Simulation summary

| crystal | space group | case | theory | result |
|---|---|---|---|---|
| CoAsO4 | C2/m | -1.2% biaxial strain in the (100) plane | MGGAC | theoretical minimum direct energy gap 2.888 eV |
| Fm-3m CaF2(111) on C2/c LuNbO4(22-1), fit 2 | - | - | r²SCAN+rVV10 | ideal work of separation (W_sep) 1.25 J/m²; minimum atom–atom distance between film and substrate 2.13 Å; interface dipole potential step ΔV -1.11 eV |